Experimental results

- Gd (hexagonal, P63/mmc, 2 atoms per cell): volume of the conventional unit cell (measured) 66.21 Å³, or 33.11 Å³ per atom
- Pd17Se15 (cubic, Rh17S15 type, Pm-3m, Z = 2, sample described as Pd9Se8): volume of the conventional unit cell (measured) 1198 Å³, or 18.72 Å³ per atom